Calculated properties

DFT-PBEsol run on Ni3Pd [R-3m] finished: volume of the unit cell (hexagonal axes) = 139.5 Å³, number of formula units Z = 3
DFT-r2SCAN run on Mn2 Ra1 Sb2 [I4/mmm, tetragonal] finished: volume of the unit cell (10 atoms) = 293.1 Å³
MS2 run on C14 CaMg₂ finished: volume of the unit cell = 336.8 Å³, number of formula units Z = 4
DFT-PBE run on Al1 As1 Ga3 Sb3 [Amm2, orthorhombic] finished: volume of the unit cell = 456.1 Å³, number of formula units Z = 2, volume per atom = 28.50 Å³
PET-OMat-S (machine-learned potential) run on Heusler NbNi2Ga [Fm-3m] finished: volume of the unit cell (Z = 4) = 215.2 Å³
DFT-r2SCAN run on GeSi6C [R3m] finished: volume of the unit cell (hexagonal axes) = 435.5 Å³, number of formula units Z = 3
DFT-r2SCAN run on Ir1 Zn6 [Fm3̄m, cubic] finished: volume of the unit cell (28 atoms) = 418.3 Å³
DFT-PBEsol run on WSi [P4/nmm] finished: volume of the unit cell (4 atoms) = 55.77 Å³
DFT-r2SCAN run on Al1 Co4 Y1 [F4̄3m, cubic] finished: volume of the unit cell (Z = 4) = 334.6 Å³, volume per atom = 13.94 Å³
r²SCAN+rVV10 run on monoclinic NaN₃ finished: volume of the unit cell = 107.9 Å³, number of atoms in the cell = 8
PET-MAD-S 1.6+D3(BJ) (machine-learned potential) run on Ga3Te2Se [C2/m] finished: volume of the unit cell (24 atoms) = 695.4 Å³, volume per atom = 28.98 Å³
PET-OMAD-S (machine-learned potential) run on Ga2PAs [P-4m2] finished: volume of the unit cell = 170.9 Å³, number of atoms in the cell = 8, volume per atom = 21.36 Å³
DFT-r2SCAN run on SmAuPb [P63mc] finished: volume of the unit cell = 153.1 Å³, number of atoms in the cell = 6
MACE-MPA-0 (machine-learned potential) run on Mg3 Mn1 O4 [Pm3̄m, cubic] finished: volume of the unit cell (8 atoms) = 82.20 Å³
r²SCAN+rVV10 run on Na3CaBiO5 [C2/m] finished: volume of the unit cell = 512.0 Å³, number of atoms in the cell = 40
DFT-PBEsol run on Fr2 H3 Rb1 [I4/mmm, tetragonal] finished: volume of the unit cell = 362.5 Å³, number of atoms in the cell = 12
DFT-PBE run on cubic perovskite PbSnO3 [Pm-3m] finished: volume of the unit cell = 71.79 Å³, number of atoms in the cell = 5
PET-OMat-S (machine-learned potential) run on Ag1 Co2 Mn1 N1 [P4/mmm, tetragonal] finished: volume of the unit cell = 57.98 Å³, number of formula units Z = 1
DFT-PBE run on YGa [Cmcm] finished: volume of the unit cell = 193.0 Å³, number of formula units Z = 4
r²SCAN+rVV10 run on Cl4 I2 Ni1 V1 [C2/m, monoclinic] finished: volume of the unit cell (Z = 2) = 427.1 Å³
DFT-r2SCAN run on F27 Nb4 Sc4 [P1̄, triclinic] finished: volume of the unit cell = 497.4 Å³, number of formula units Z = 1
DFT-HSE06 run on half-Heusler MgCuSb [F-43m] finished: volume of the unit cell = 239.2 Å³, number of formula units Z = 4, volume per atom = 19.94 Å³
DFT-r2SCAN run on N1 Ti4 [Cmmm, orthorhombic] finished: volume of the unit cell = 145.8 Å³, number of formula units Z = 2
DFT-PBE run on K2 S3 Ti1 [C2/c, monoclinic] finished: volume of the unit cell (24 atoms) = 653.8 Å³
DFT-HSE06 run on Ag3 Ba2 Sn3 Sr1 Y3 [Imm2, orthorhombic] finished: volume of the unit cell = 712.8 Å³, number of formula units Z = 2
DFT-HSE06 run on F1 Mo1 Na1 O3 [P2₁/m, monoclinic] finished: volume of the unit cell (Z = 2) = 164.5 Å³
DFT-HSE06 run on Pb4 S1 Se2 Te1 [Cmmm, orthorhombic] finished: volume of the unit cell = 477.3 Å³, number of atoms in the cell = 16, volume per atom = 29.83 Å³
DFT-PBEsol run on Ge2 Pb1 Si2 Sn1 [Cm, monoclinic] finished: volume of the unit cell = 626.9 Å³, number of formula units Z = 4, volume per atom = 26.12 Å³
PBE0 run on orthoferrite SmFeO3 [Pnma] finished: volume of the unit cell = 232.2 Å³, number of formula units Z = 4
DFT (LDA) run on B1 H1 S1 [P2₁/m, monoclinic] finished: volume of the unit cell = 73.45 Å³, number of atoms in the cell = 6
DFT (LDA) run on Al1 Ge1 Li1 [F4̄3m, cubic] finished: volume of the unit cell (Z = 4) = 203.9 Å³
r²SCAN+rVV10 run on Cl2 F6 Re1 [Pc, monoclinic] finished: volume of the unit cell (Z = 2) = 320.0 Å³, volume per atom = 17.78 Å³